First-principles data

* GeSn₂Si (Cm, monoclinic): r2SCAN unit cell volume 473.3 Å³, number of formula units Z 4
* ScAlO (P4/nmm, tetragonal): PBE conventional cell volume 99.96 Å³, number of formula units Z 2
* ordered Zn₀.₂₅Cd₀.₇₅S (P4̄3m, cubic): PBEsol unit-cell volume (8 atoms) 185.7 Å³
* RuCu₂Al₆ (Fmmm, orthorhombic): PBEsol unit-cell volume (Z = 4) 579.0 Å³, volume per atom 16.08 Å³
* La₂MnFeO₆ (R3̄, rhombohedral): HISS cell volume V (hexagonal axes, Z = 3) 351.9 Å³
* ScW₂B₆ (R3̄m, rhombohedral): r2SCAN volume of the conventional unit cell (hexagonal axes) 251.4 Å³, number of formula units Z 3
* Sc₂HfNbAg₄ (Pmm2, orthorhombic): PBEsol cell volume V 146.3 Å³, number of atoms in the cell 8
* TiRuGe (Ima2, orthorhombic): r2SCAN unit cell volume 533.5 Å³, number of formula units Z 12
* Y₆Au₄AlGa (I4/mmm, tetragonal): r2SCAN cell volume (24 atoms) 555.1 Å³
* Mn₈FeCoZn₂ (I4/mmm, tetragonal): PET-OMat-S (machine-learned potential) (remark: not the ground state) unit-cell volume (Z = 2) 289.3 Å³, volume per atom 12.06 Å³
* Zn₂GeSiSb₃As (P1, triclinic): r2SCAN volume of the conventional unit cell 211.0 Å³, number of atoms in the cell 8
* ScAuGaAl₄ (P4/mmm, tetragonal): PBEsol volume of the unit cell (7 atoms) 122.9 Å³
* Mg₂ScMoO₆ (P1, triclinic): r²SCAN+U volume of the conventional unit cell (Z = 1) 108.8 Å³
* Pt2Te (P63/mmc): r2SCAN conventional cell volume (6 atoms) 117.4 Å³, volume per atom 19.57 Å³
* Mn₂Ir (Cmmm, orthorhombic): r2SCAN unit cell volume (Z = 4) 165.5 Å³
* CdHgSeTe (Cm, monoclinic): Stillinger-Weber (force field) unit cell volume 495.0 Å³, number of formula units Z 4, volume per atom 30.94 Å³
* Fe₂Mn (I4/mmm, tetragonal): MEAM (force field) unit-cell volume (Z = 2) 71.90 Å³, volume per atom 11.98 Å³
* CuPdO₂ (Pmmm, orthorhombic): r²SCAN+U unit cell volume 46.80 Å³, number of atoms in the cell 4
* CsPd2AlGe (P4/nmm): r²SCAN+rVV10 volume of the unit cell (Z = 2) 225.9 Å³
* InGa2P3 (P3m1): PET-OMat-S (machine-learned potential) unit cell volume 136.2 Å³, number of atoms in the cell 6, volume per atom 22.70 Å³
* PaSb₂ (P4/nmm, tetragonal): MACE-MPA-0 (machine-learned potential) cell volume 163.8 Å³, number of formula units Z 2
* HfMo₃ (P4/mmm, tetragonal): PET-OMAD-S (machine-learned potential) unit cell volume 65.33 Å³, number of atoms in the cell 4
* KAgMgCl₆ (C2, monoclinic): r²SCAN+rVV10 unit-cell volume 487.8 Å³, number of atoms in the cell 18
* Li₂NiO₃ (C2/m, monoclinic): r²SCAN+U volume of the unit cell (Z = 4) 188.9 Å³